Calculated properties

[r2SCAN] InNi2Mg (P4/mmm): nickel 3d density of states at the Fermi energy per eV per nickel atom = 0.73, indium 5s density of states at the Fermi energy per eV per indium atom = 0.070, indium 5p density of states at the Fermi energy per eV per indium atom = 0.39
[r2SCAN] Fe15Rh (Pm-3m): iron 3d density of states at the Fermi energy per eV per iron atom = 0.68, rhodium 4d density of states at the Fermi energy per eV per rhodium atom = 0.33
[r2SCAN] Ga4AuPdY2 (Amm2): yttrium 4d density of states at the Fermi energy per eV per yttrium atom = 0.47, palladium 4d density of states at the Fermi energy per eV per palladium atom = 0.12, gold 5d density of states at the Fermi energy per eV per gold atom = 0.064, gallium 4s density of states at the Fermi energy per eV per gallium atom = 0.021, gallium 4p density of states at the Fermi energy per eV per gallium atom = 0.16
[r2SCAN] Ti8GaN4 (I4/m): gallium 4s density of states at the Fermi energy per eV per gallium atom = 0.010, gallium 4p density of states at the Fermi energy per eV per gallium atom = 0.080, titanium 3d density of states at the Fermi energy per eV per titanium atom = 0.74, nitrogen 2p density of states at the Fermi energy per eV per nitrogen atom = 0.059
[r2SCAN] Cu3NiSr2Ge4 (P-4m2): strontium 4d density of states at the Fermi energy per eV per strontium atom = 0.40, nickel 3d density of states at the Fermi energy per eV per nickel atom = 0.75, copper 3d density of states at the Fermi energy per eV per copper atom = 0.14, germanium 4s density of states at the Fermi energy per eV per germanium atom = 0.058, germanium 4p density of states at the Fermi energy per eV per germanium atom = 0.47
[r2SCAN] PdNi3La2Si4 (P-4m2): lanthanum 5d density of states at the Fermi energy per eV per lanthanum atom = 0.73, lanthanum 4f density of states at the Fermi energy per eV per lanthanum atom = 0.080, nickel 3d density of states at the Fermi energy per eV per nickel atom = 0.56, palladium 4d density of states at the Fermi energy per eV per palladium atom = 0.39, silicon 3p density of states at the Fermi energy per eV per silicon atom = 0.43
[r2SCAN] Pd3Li4 (I4/mmm): palladium 4d density of states at the Fermi energy per eV per palladium atom = 0.12
[r2SCAN] Cu3AgAl2 (C2/c): copper 3d density of states at the Fermi energy per eV per copper atom = 0.056, silver 4d density of states at the Fermi energy per eV per silver atom = 0.044, aluminum 3p density of states at the Fermi energy per eV per aluminum atom = 0.30
[r2SCAN] monoclinic Pt2LaGe2 (P21/c): lanthanum 5d density of states at the Fermi energy per eV per lanthanum atom = 0.55, lanthanum 4f density of states at the Fermi energy per eV per lanthanum atom = 0.076, platinum 5d density of states at the Fermi energy per eV per platinum atom = 0.22, germanium 4s density of states at the Fermi energy per eV per germanium atom = 0.053, germanium 4p density of states at the Fermi energy per eV per germanium atom = 0.29
[r2SCAN] Pd2SrAsP (I4/mmm): strontium 4d density of states at the Fermi energy per eV per strontium atom = 0.22, palladium 4d density of states at the Fermi energy per eV per palladium atom = 0.28, arsenic 4s density of states at the Fermi energy per eV per arsenic atom = 0.021, arsenic 4p density of states at the Fermi energy per eV per arsenic atom = 0.41, phosphorus 3p density of states at the Fermi energy per eV per phosphorus atom = 0.43
[r2SCAN] Pd5ZnAl4 (P4/mmm): palladium 4d density of states at the Fermi energy per eV per palladium atom = 0.20, zinc 3d density of states at the Fermi energy per eV per zinc atom = 0.007, aluminum 3p density of states at the Fermi energy per eV per aluminum atom = 0.30
[r2SCAN] FeRh4CuIn2 (P4/mmm): iron 3d density of states at the Fermi energy per eV per iron atom = 0.27, rhodium 4d density of states at the Fermi energy per eV per rhodium atom = 0.37, copper 3d density of states at the Fermi energy per eV per copper atom = 0.27, indium 5s density of states at the Fermi energy per eV per indium atom = 0.024, indium 5p density of states at the Fermi energy per eV per indium atom = 0.12
[r2SCAN] Al2ZrSc (Pmma): scandium 3d density of states at the Fermi energy per eV per scandium atom = 0.81, zirconium 4d density of states at the Fermi energy per eV per zirconium atom = 0.97, aluminum 3p density of states at the Fermi energy per eV per aluminum atom = 0.22
[r2SCAN] Rh2Mg5 (P63/mmc): rhodium 4d density of states at the Fermi energy per eV per rhodium atom = 0.33
[r2SCAN] AuNb2N (Cmcm): niobium 4d density of states at the Fermi energy per eV per niobium atom = 0.80, gold 5d density of states at the Fermi energy per eV per gold atom = 0.13, nitrogen 2p density of states at the Fermi energy per eV per nitrogen atom = 0.12
[r2SCAN] Ga2NiCa2 (C2/m): calcium 3d density of states at the Fermi energy per eV per calcium atom = 0.38, nickel 3d density of states at the Fermi energy per eV per nickel atom = 0.50, gallium 4s density of states at the Fermi energy per eV per gallium atom = 0.036, gallium 4p density of states at the Fermi energy per eV per gallium atom = 0.70